Simulation summary

tetragonal Fe2B [I4/mcm]; MACE-MPA-0 (machine-learned potential); volume of the unit cell (Z = 4) 108.3 Å³
NaLuRhSb [P-42m, no. 111]; PET-MAD-S 1.6 (machine-learned potential); volume of the unit cell 327.7 Å³; number of atoms in the cell 16
Hf2V3NbN6 [P-6m2, no. 187]; r2SCAN meta-GGA; volume of the unit cell (12 atoms) 119.0 Å³
SbSe3 [P4/mmm, no. 123]; PET-OMAD-S (machine-learned potential); volume of the unit cell 93.92 Å³; number of formula units Z 1
Cs3LiCu2Br8 [C2/m, no. 12]; r2SCAN+U+rVV10; volume of the unit cell 934.9 Å³; number of atoms in the cell 28; volume per atom 33.39 Å³
Ti3Cu3N [Fd-3m]; r2SCAN meta-GGA; volume of the unit cell (Z = 16) 1387 Å³
orthorhombic barium bromide [Pnma, no. 62]; r2SCAN+rVV10; volume of the unit cell 402.8 Å³; number of formula units Z 4; volume per atom 33.57 Å³
InI [Cmcm]; r2SCAN meta-GGA; volume of the unit cell (Z = 4) 302.9 Å³
RbBr2F [P4/mmm, no. 123]; r2SCAN meta-GGA; volume of the unit cell (4 atoms) 119.3 Å³
Sc3Au5 [P4/mmm]; r2SCAN meta-GGA; volume of the unit cell 148.7 Å³; number of atoms in the cell 8; volume per atom 18.59 Å³
SnGeO2 [Pc]; r2SCAN+rVV10; volume of the unit cell (8 atoms) 137.7 Å³
LaZr2NbO8 [I-4, no. 82]; r2SCAN meta-GGA; volume of the unit cell (24 atoms) 300.5 Å³; volume per atom 12.52 Å³
SrLa5Ni2N6 [P4/mmm]; r2SCAN meta-GGA; volume of the unit cell (14 atoms) 248.4 Å³
mercuric fluoride [P63mc, no. 186]; r2SCAN+rVV10; volume of the unit cell 166.6 Å³; number of formula units Z 4
Hf2ZrSe5Te [Cm, no. 8]; r2SCAN+D3(BJ); volume of the unit cell 476.3 Å³; number of atoms in the cell 18
LiPdGa2 [Fm-3m, no. 225]; MS2; volume of the unit cell (16 atoms) 225.2 Å³